RuPd (P4/nmm) was studied in r2SCAN, where its elastic constant C11 equals 467 GPa, its elastic constant C12 equals 85.9 GPa, its elastic constant C13 equals 171 GPa, its elastic constant C33 equals 341 GPa, its elastic constant C44 equals 117 GPa and its elastic constant C66 equals 87.7 GPa.
Within r2SCAN, Li4B4C4H (Cm) is found to have a D_calc of 2.10 g/cm3 and a cohesive energy E_c of 5.24 eV atom⁻¹.
Within r²SCAN+rVV10, K2CaHfSe4 (P2/m) is found to have a m_e* of 0.57 m_e.
K6Hg3F14 (P3) was studied in r2SCAN, where its valence band edge splitting ΔE_v between spin channels equals 0.02 eV and its energy of the other spin channel's band edge above the conduction band minimum equals 3.13 eV.
ReAcSr₂O₆ (P1̄, #2) was studied in r2SCAN, where its magnetic moment per atom equals 0.00 μ_B/atom.
SrCo2NbN3 (Cmcm) was studied in r2SCAN, where its D_calc equals 5.47 g/cm3, its decomposition energy (negative if stable) equals 118 meV/atom, its cohesive energy E_c equals 5.22 eV atom⁻¹ and its electronic density of states at the Fermi level N(E_F) equals 0.21 per eV per atom.
ZnAu₄Sc₃ (P4/mmm, #123) was studied in r2SCAN, where its n(Sc 3d) per atom summed over filled states equals 1.9, its normalized first moment of the occupied Sc 3d projected density of states about E_F equals -2.58 eV, its n(Au 5d) per atom summed over filled states equals 9.6, its normalized first moment of the occupied Au 5d projected density of states about E_F equals -5.20 eV, its n(Zn 3d) per atom summed over filled states equals 10 and its normalized first moment of the occupied Zn 3d projected density of states about E_F equals -7.81 eV.
Within DD-RSH-CAM with spin-orbit coupling, zinc-blende GaAs (F-43m) is found to have a theoretical difference between the lowest direct and fundamental band gaps (E_dir − E_g) in DD-RSH-CAM of 0.00 eV.
Within r²SCAN+rVV10, HfMo₂(100) (Fd3̄m) grown on LaPb₃(100) (Pm3̄m) is found to have a work of separation W_sep of 2.79 J m⁻², a closest atomic contact across the interface of 2.84 angstrom and a contact potential across the interface of -0.49 eV.
Pb₂SeI₂ (R3̄m, #166) was studied in r²SCAN+rVV10, where its ΔE(VB1–VB2) equals 0.88 eV.
Within PBEsol, In₂CaS₃O (Cm, #8) is found to have a lowest zone-center optical phonon frequency (negative if imaginary) of 76.76 1/cm, an average ε_∞ of 5.952 and a zero-frequency electronic refractive index (directional average) of 2.440.
Within r²SCAN+rVV10, Ti₅Si₃(101̄0) (P6₃/mcm) grown on ZrS₃(001) (P2₁/m) (remark: this method failed a lab check: work of separation) is found to have a work of separation W_sep of 3.57 J m⁻².
MoTa₃ (Fm3̄m, #225) was studied in SCAN+rVV10, where its DOS within ~0.2 eV of E_F equals 1.011 states/eV per atom and its average Fermi velocity equals 6.392 10⁵ m/s.
BaCa2LaPt (P4/mmm) was studied in r2SCAN, where its magnitude of C_Q(Ca) equals 5.34 MHz, its max. NQR freq. (Ca) equals 1.14 MHz, its La-site V_zz equals -9.01 ×10²¹ V/m², its EFG asymmetry (La) equals 0.00, its magnitude of C_Q(La) equals 44.9 MHz and its max. NQR freq. (La) equals 9.61 MHz.
Within r2SCAN, the Hf 4f photoelectron line of IrHfGe (Pnma, #62) (reference: hafnium, in space group 194) is found to have a BE relative to E_F of 14.76 eV, a ΔBE of 0.56 eV, a core-level binding energy shift due to initial-state effects of 0.53 eV and a screening contribution to ΔE_B of 0.02 eV.
Within r2SCAN, a neutral F vacancy in WCuO₃F₂ (P2₁/m, #11) (F-rich conditions) is found to have an E_f of 3.61 eV.
Within r2SCAN, La2OS2 (P21/c) is found to have a frequency of the most intense IR-active phonon of 369 1/cm, an I_IR of the strongest band of 413 km/mol, a sum of IR intensities of 3708 km/mol and a highest LO frequency of the IR-active modes of 438 1/cm.
InY₂Se (R3̄m, #166) was studied in r²SCAN+rVV10 (remark: metallic, and in good metals electrons carry most of the heat), where its Pugh's ductility index (B/G) equals 1.99, its longitudinal sound velocity v_L equals 4.44 km/s, its sound velocity v_T (shear mode) equals 2.44 km/s, its mean sound speed equals 2.72 km/s, its Debye temperature (Θ_D) equals 272 K and its glass limit of κ_lat equals 0.59 W/(m·K).
Within r²SCAN with HSE06 band edges, a native O interstitial in ReO3-type uranium trioxide (at the chemical potentials of the host's decomposition phases) (remark: The perfect crystal gains by a distortion that a defect or a carrier set off in another calculation, so it is probably unstable at 0 K, and these numbers are for the undistorted form) is found to have a charge-state +2 formation energy (E_F at the VB maximum) of 0.10 eV, a charge-state +1 formation energy (E_F at the VB maximum) of 0.39 eV, a charge-state 0 formation energy (E_F at the VB maximum) of 1.48 eV, a charge-state -1 formation energy (E_F at the VB maximum) of 4.36 eV and a charge-state -2 formation energy (E_F at the VB maximum) of 6.18 eV.
Within r²SCAN+rVV10, the W₂C(111)/Na(110) interface is found to have a work of separation W_sep of 1.54 J m⁻², a work of adhesion (limited to the metal's work of cohesion) of 0.53 J m⁻², an angle of contact of 0 ° and an interlayer distance at the interface of 1.87 angstrom.
Within r2SCAN, ScAuGeO₅ (P2₁2₁2₁, #19) is found to have a D_calc of 7.14 g/cm3, a decomposition energy (negative if stable) of 11 meV/atom and a cohesive energy E_c of 5.13 eV atom⁻¹.
ZnAuSb (P63mc) (-3% biaxial strain in the (0001) plane) was studied in PET-OMat-S (machine-learned potential), where its total energy per atom referenced to zero strain equals 16.98 meV/atom and its average of the two in-plane principal stresses (tension taken as positive) equals -3.577 GPa.
Within r2SCAN, a (112̄) slab of AlGa₂Fe₆ (C2/m, #12) (slab: large) is found to have a r²SCAN ΔE_ads(O) of -1.449 eV.
Within r2SCAN, Sc₂Ba₃TeO₉ (P6₃mc, #186) is found to have a pressure derivative of the band gap of 45.5 meV/GPa, a theoretical derivative of the band gap with respect to ln V of -5.20 eV, a theoretical direct band gap deformation potential ∂E_g,dir/∂ln V of -5.20 eV and a bulk modulus (K) of 114 GPa.
Within r2SCAN, SrBa₅ (Cmmm, #65) is found to have a D_calc of 3.31 g/cm3.
Within r²SCAN+U, FeO (C2/m) is found to have a convex hull distance ΔE_hull of 31 meV/atom and a D_calc of 5.84 g/cm3. Measurements on FeO (cubic, Fm-3m) find a density of 6 g/cm³ (298 K).
Within r2SCAN, BiSnSc₄N (Cmcm, #63) is found to have a Sc spin moment magnitude (with SOC) of 0.22 Bohr magnetons and a total spin moment (SOC included) of 1.74 μB per formula unit.
Ge₃TeSe₂ (P3m1, #156) was studied in HSE06 + SOC, where its thermoelectric power of the undoped crystal at 300 K equals -167 uV/K, its thermoelectric power of the undoped crystal at 600 K equals -125 uV/K and its thermoelectric power of the undoped crystal at 900 K equals -93 uV/K.
Within vdW-DF, C₁₆H₁₀ZnN₄O₂ (P1̄, #2) (+2.4% uniaxial strain parallel to [100]) is found to have a theoretical band gap of 2.56 eV.
P-type carriers in WSn₂O₅ (P2₁/c, #14) was studied in r²SCAN + SOC, where its Seebeck coefficient at 900 K and a carrier concentration of 1e+18 cm⁻³ equals 775 uV/K, its Seebeck coefficient at 900 K and a carrier concentration of 1e+19 cm⁻³ equals 577 uV/K, its Seebeck coefficient at 900 K and a carrier concentration of 1e+20 cm⁻³ equals 378 uV/K and its Seebeck coefficient at 900 K and a carrier concentration of 1e+21 cm⁻³ equals 179 uV/K.
La₄Pb₂I₂Cl (P3̄m1, #164) was studied in r²SCAN with the coupling to phonons, where its electronic specific heat coefficient γ calculated with r2SCAN equals 8.23 mJ/(mol K²).
PtPdTeO₆ (P3̄1c, #163) was studied in r2SCAN, where its upper limit of the phonon spectrum equals 664 1/cm, its highest zone-center longitudinal optical phonon frequency equals 650 1/cm, its average phonon frequency ⟨ω⟩ equals 385 1/cm, its θ_D (from mean phonon frequency) equals 739 K, its largest phonon DOS gap equals 136 1/cm and its zero-point energy correction equals 71.6 meV/atom.